First-principles data

According to MACE-MPA-0 (machine-learned potential), Hf2SiNi4Ge4 (space group #71) has a lowest optical phonon frequency at Γ (imaginary shown as negative) of -74.44 cm⁻¹.